SrNiOS (space group No. 129), T = 300 K | r2SCAN | frequency below which heat is carried (50%) 68 cm-1 | frequency below which heat is carried (90%) 145 cm-1
SrIn2S4 (space group No. 70), interstitial hydrogen atom (H_i) | HSE06 | transition level above valence band (+1/-1) 2.32 eV | transition level below conduction band (+1/-1) 0.90 eV
Ca2C3 (space group No. 58) | MACE-MPA-0 (machine-learned potential) (remark: without LO-TO splitting) | top optical phonon 1527 cm-1
CaY2HfAs4 (space group No. 10), neutral arsenic vacancy (VAs) (next to 2 Ca, 1 Hf and 3 Y), 32-site supercell | r2SCAN | density of states within about 0.4 eV of the Fermi level 0.218 states/eV per atom
YPS4 (space group No. 142), yttrium-site chromium (CrY), 8a site (0, 0.25, 0.38), most favorable growth conditions for the defect | r2SCAN with HSE06 band edges (remark: further charges may be stable) | formation energy with Fermi level at valence band top (charge -2) 6.38 eV | formation energy with Fermi level at valence band top (charge -3) 9.51 eV
Hf4TiIn3 (space group No. 123) | r2SCAN | electrons per atom (filled shells, In 5p) 2.3 | band centre from the Fermi level (filled shells, In 5p) -3.13 eV
AlV4S8 (space group F-43m) | r2SCAN | net moment 0.38 μB/atom
AgNiF6 (space group No. 2) | r2SCAN | free path beyond which half of the heat is carried at 300 K by the Boltzmann equation in r2SCAN 13.3 nm | share of the heat-carrying phonons' scattering that is by four-phonon collisions at 300 K by the Boltzmann equation in r2SCAN 15.9 %
Ca2MgO3 (space group P-3m1), (11-20) surface, 8.1 Å film | HSE06 | surface electron affinity 1.26 eV
In2GeSTe2 (space group No. 156), neutral tellurium vacancy (VTe) (next to 6 In), 24-atom simulation cell, with respect to the elemental phases | r2SCAN | defect formation energy 0.95 eV
GdFe3(BO3)4 (space group R32), on the r2SCAN+U structure | B3LYP | computed band gap 3.70 eV
NaAcTiO4 (space group No. 129) | r2SCAN | electron density of states mass 2.5 m_e | effective density of conduction states at 300 K 9.7e+19 per cm³ | distance to the next conduction band 0.00 eV | hole mass 2.4 m_e | hole density of states mass 7.6 m_e | effective density of valence states at 300 K 5.3e+20 per cm³
NbN (100)–1L Sb2Te3 interface | r2SCAN+rVV10 | spacing 2.858 Å | work function of the contact 3.176 eV | change of vacuum level on adding the sheet 0.939 eV
Rh2FeSn (space group No. 139) | optB86b-vdW | spin moment of Rh 0.38 μB | spin moment of Fe 3.11 μB
La3InGe (space group No. 69) | r2SCAN | volume 30.0 Å³/atom
Ba2Pt (space group No. 164) | r2SCAN+rVV10 | field gradient's asymmetry (Ba) 0.00
ZnB3O4(OH)3 (space group No. 14), (010) surface plane, top layer B, then OH | r2SCAN | computed gap at face 5.55 eV
Ti3Mn2Au (space group P4/mmm) | r2SCAN | colour CIELAB (L*) 74 | colour CIELAB (a*) 4 | colour CIELAB (b*) 2 | colour CIELAB (C*) 5
YNbN2 (space group No. 187) | MACE-MPA-0 (machine-learned potential) | energy of formation -1.34 eV/atom
NH4SbO2 (space group No. 14), 121Sb Mössbauer parameters | r2SCAN+rVV10 | isomer shift against InSb (Sb) -1.69 mm/s | quadrupole coupling (Sb) 17.84 mm/s | field gradient Vzz (Sb) -40.7 ×10²¹ V/m² | field gradient's asymmetry (Sb) 0.46
Zn7Hf8SbF48 (space group P-1) | r2SCAN | computed band gap 1.72 eV
Hf2PdSb3 (space group No. 115) | r2SCAN | bulk modulus 110 GPa
V4NiAuC2 (space group P-6m2) | r2SCAN | unscreened plasma energy of free electrons 3.39 eV | least unscreened plasma energy over polarisations 3.21 eV | lowest plasmon 12.07 eV | sunlight absorbed by an opaque piece 39 % | daylight through a 10 nm film 16 % | width of hyperbolic range 0.00 eV
Ga4PAs2Sb (space group No. 115) | GFN1-xTB (tight binding) | lowest optical phonon at the zone centre (negative if imaginary) 35.26 cm⁻¹